DFT results

Q: What does WC give for the neutral arsenic self-interstitial in Na₂AgAsS₄ (I-4, tetragonal) (32-atom simulation cell)?
A: The calculated widest gap near the Fermi level is 1.124 eV and the calculated gap between filled and empty levels is 0.000 eV.

Q: What does GW (G₀W₀@r2SCAN) give for MgCdGe₂As₄ (I-4, tetragonal)?
A: The calculated least direct gap is 1.20 eV, the quasiparticle weight at valence top is 0.76, the quasiparticle weight at conduction bottom is 0.77, the calculated band gap with spin-orbit coupling is 1.14 eV and the calculated least direct gap with spin-orbit coupling is 1.14 eV.

Task: estimate the r2SCAN+U+rVV10 result for C₄H₁₂CoO₉ (Cc, monoclinic).
Answer: elastic constant (C44) 18.8 GPa, elastic constant (C55) 16.0 GPa, elastic constant (C66) 13.6 GPa, elastic constant (C15) -4.9 GPa, elastic constant (C25) 2.8 GPa and elastic constant (C35) -6.0 GPa

Q: What does r2SCAN+rVV10 give for rhombohedral GeTe(11-20)/BaZrO₃(110), fit 2?
A: The work of separation is 0.611 J/m², the shortest distance across is 1.92 Å and the interface dipole is 1.47 eV.

Task: estimate the r2SCAN+U result for SrFePuO₅ (C2/c, monoclinic).
Answer: energy above hull 74 meV/atom, density 6.35 g/cm³ and formation energy with spin-orbit coupling -2.799 eV/atom

Q: What does DFT-r2SCAN give for Ag₂AlS₃ (Imm2, orthorhombic)?
A: The width of hyperbolic range is 0.27 eV and the mean interband ε2 from 800 to 2500 nm is 11.

Task: estimate the r2SCAN with HSE06 band edges result for hydrogen in an interstitial position in Li₈PbO₆ (R-3, rhombohedral) (at the chemical potential limit most favorable to the defect) (remark: further charges may be stable).
Answer: formation energy with Fermi level in mid gap 0.63 eV

Q: What does r2SCAN+rVV10 give for YScS3 (C2/m)?
A: The formation energy is -2.29 eV per atom.

Task: estimate the DFT-HSE06 result for Cs₂K₂CdP₂ (R-3m, rhombohedral).
Answer: calculated widest gap near the Fermi level 1.323 eV and calculated gap between filled and empty levels 1.323 eV

Task: estimate the MACE-MPA-0 (machine-learned potential) result for silver on the aluminum site in MoSi2-type Au₂Al (1-in-9 replacement).
Answer: substitution energy 0.87 eV

Task: estimate the DFT-HSE06 result for AgGa₂S₃I (Cm, monoclinic).
Answer: lowest optical phonon at the zone centre (negative if imaginary) 28.01 cm⁻¹

Task: estimate the DFT-r2SCAN result for wurtzite BeO (P63mc) (+1.8% shear strain between [11-20] and [0001]).
Answer: lowest optical phonon at the zone centre (negative if imaginary) 338.0 cm⁻¹, mean lattice thermal conductivity at 300 K 343.7 W/(m K), lattice thermal conductivity across the c axis at 300 K 344.8 W/(m K), lattice thermal conductivity along the c axis at 300 K 341.5 W/(m K) and mean lattice thermal conductivity at 300 K with a single isotope of each element 351.5 W/(m K)
Experimentally, unstrained BeO (P63mc) has a thermal conductivity of 209 W/(m K) (311 K) and a thermal conductivity of 2.2 W/(cm K) (ceramic, 99.5% BeO). Experimentally, unstrained BeO (bromellite, P63mc) has a thermal conductivity of 370 W/(m K) (in the basal plane).

Task: estimate the DFT-r2SCAN result for ZrTa3Nb4 (P4/mmm).
Answer: permittivity at 633 nm (ε1) -5.7 and permittivity at 633 nm (ε2) 9.9

Q: What does r2SCAN+rVV10 give for the (201) surface of In5Sn2Bi5 (C2/m)?
A: The surface energy is 0.32 J/m².

Task: estimate the DFT-r2SCAN result for Ag₅Sn (R32, rhombohedral) (remark: without LO-TO splitting).
Answer: highest zone-center phonon frequency 155 cm⁻¹

Q: What does DFT-r2SCAN give for V3S5 (P1)?
A: The bulk modulus is 59 GPa.

Task: estimate the DFT-r2SCAN result for a La₃Rh₂CuIn₃(10-10) slab (P-62m, hexagonal) (13.0 Å thin film).
Answer: calculated band gap 0.00 eV

Q: What does r2SCAN+rVV10 give for RbVOBr₄ (C2, monoclinic)?
A: The mean electron effective mass is 4.30 electron masses.

Task: estimate the DFT-r2SCAN result for K2Mg2TeO6 (C2/m).
Answer: elastic constant (C46) 5.5 GPa

Q: What does AM05 give for Zr₆V₅BiC₂ (R3m, rhombohedral) (two solute atoms far from each other)?
A: The density of states within about 0.4 eV of the Fermi level is 1.191 states/eV per atom.

Q: What does DFT-r2SCAN give for NiIr₂Te₄ (Fd-3m, cubic)?
A: The formation energy is -0.29 eV per atom.

Task: estimate the r2SCAN+SOC result for CsTlCu₂Br₂Cl₂ (C2, monoclinic).
Answer: volume 32.9 Å³ per atom

Q: What does DFT-r2SCAN give for LiY₁₂Co₆ (Im-3, cubic) (remark: the magnetic order is undecided)?
A: The net magnetic moment is 0.01 μB per atom.

Q: What does DFT-r2SCAN give for KF₂ (C2, monoclinic)?
A: The mean Bader basin volume (K) is 19.1 Å³ and the mean Bader basin volume (F) is 16.5 Å³.